Calculated properties

r2SCAN+U run on K1 Mn4 O8 in #12 finished: unit-cell volume (Z = 2) = 377.8 Å³
r2SCAN+rVV10 run on Au3 Ni1 in #139 finished: cell volume V (8 atoms) = 124.4 Å³, volume per atom = 15.55 Å³
r2SCAN+rVV10 run on C26H30Cl2F2N4O2Pd in P-1 finished: unit cell volume (Z = 1) = 622.4 Å³
LDA run on Ta4Ge3C in P-43m finished: volume of the unit cell (8 atoms) = 162.4 Å³